Compound, Symmetry, Method, Result
B1 RbI, -, r²SCAN, unit-cell volume (Z = 4) 405.3 Å³; volume per atom 50.66 Å³
LiScSn, F-43m, HSE, volume of the conventional unit cell (12 atoms) 301.2 Å³